{"compound": "vertical YOI/GeSe heterostructure of monolayers", "method": "r²SCAN+rVV10", "interface binding energy [meV/Å^2]": 14.4, "interlayer distance [angstrom]": 3.56, "interface dipole [eV]": -0.148}
{"compound": "vertical PbBi2Te4/ZrSe2 heterostructure of monolayers", "method": "r²SCAN+rVV10", "interface binding energy [meV/Å^2]": 13.7, "interlayer distance [angstrom]": 3.48, "interface dipole [eV]": -0.128}
{"compound": "vertical PtSSe/PtTeS heterostructure of monolayers", "method": "r²SCAN+rVV10", "interface binding energy [meV/Å^2]": 15.72, "interlayer distance [angstrom]": 3.32, "interface dipole [eV]": -0.294}
{"compound": "vertical Mo0.25W0.75S2/In2Se3-oct heterostructure of monolayers", "method": "r²SCAN+rVV10", "interface binding energy [meV/Å^2]": 15.72, "interlayer distance [angstrom]": 3.411, "interface dipole [eV]": -0.131}
{"compound": "vertical BiTeBr/MoSSe heterostructure of monolayers", "method": "r²SCAN+rVV10", "interface binding energy [meV/Å^2]": 12.7, "interlayer distance [angstrom]": 3.46, "interface dipole [eV]": 0.0259}
{"compound": "PbI2 on PtO2", "method": "r²SCAN+rVV10", "interface binding energy [meV/Å^2]": 11.5, "interlayer distance [angstrom]": 3.17, "interface dipole [eV]": -0.151}
{"compound": "vertical ZrSe3/HfNBr heterostructure of monolayers", "method": "r²SCAN+rVV10", "interface binding energy [meV/Å^2]": 14.8, "interlayer distance [angstrom]": 3.54, "interface dipole [eV]": 0.0375}
{"compound": "vertical SiH/SnSe2 heterostructure of monolayers", "method": "r²SCAN+rVV10", "remark": "unreliable, as it has next to no gap", "interface binding energy [meV/Å^2]": 8.21, "interlayer distance [angstrom]": 2.72, "interface dipole [eV]": -0.0826}
{"compound": "MoO3 on WSeS", "method": "r²SCAN+rVV10", "remark": "unreliable, as it has next to no gap", "interface binding energy [meV/Å^2]": 11.4, "interlayer distance [angstrom]": 2.96, "interface dipole [eV]": 0.741}
{"compound": "vertical HfS2/SiH heterostructure of monolayers", "method": "r²SCAN+rVV10", "interface binding energy [meV/Å^2]": 8.70, "interlayer distance [angstrom]": 2.648, "interface dipole [eV]": 0.023}
{"compound": "SnSe on MgAl2S4", "method": "r²SCAN+rVV10", "interface binding energy [meV/Å^2]": 15.3, "interlayer distance [angstrom]": 3.48, "interface dipole [eV]": 0.143}
{"compound": "vertical ZrNBr/MoSi2N4 heterostructure of monolayers", "method": "r²SCAN+rVV10", "interface binding energy [meV/Å^2]": 17.2, "interlayer distance [angstrom]": 3.38, "interface dipole [eV]": 0.0223}